Computed values

formula	functional	remark	result
HfN(001)/W(110) interface	r2SCAN+rVV10	-	interfacial cleavage energy 3.93 J m-2; work of adhesion Wad (at most 2γ_metal) 3.93 J m-2; contact angle θ 89.8 deg; interface distance d_int 2.34 Å
cubic Ca(100) on a tetragonal Ca4As2O(001) substrate	r2SCAN+rVV10	this method failed a lab check: work of separation	work of separation (WoS) 0.678 J m-2
cubic SrO(100) on a monoclinic GdNbO4(110) substrate	r2SCAN+rVV10	-	work of separation (WoS) 0.960 J m-2; shortest film–substrate distance 2.25 Å; interface dipole -0.582 eV
rhombohedral Sb2TeSe2(0001) on a rhombohedral Ga2O3(0001) substrate	r2SCAN+rVV10	-	work of separation (WoS) 0.42 J m-2; shortest film–substrate distance 2.91 Å; interface dipole -0.94 eV
hexagonal GaN(11-20) on a cubic FeS2(100) substrate	r2SCAN+rVV10	-	work of separation (WoS) 2.32 J m-2; shortest film–substrate distance 2.20 Å; interface dipole 0.14 eV
tetragonal Ba2ZrO4(110) on a tetragonal K2PdCl4(100) substrate	r2SCAN+rVV10	-	work of separation (WoS) 0.405 J m-2; shortest film–substrate distance 2.57 Å; interface dipole 2.16 eV
orthorhombic IrSi(010) on an orthorhombic Al4CO4(010) substrate	r2SCAN+rVV10	this method failed a lab check: work of separation	work of separation (WoS) 1.86 J m-2
P-4m2 AlInP2(112) [zincblende (110)] on Fd-3m Si(100), fit 4	r2SCAN+rVV10	-	work of separation (WoS) 1.51 J m-2; shortest film–substrate distance 2.24 Å; interface dipole -0.0880 eV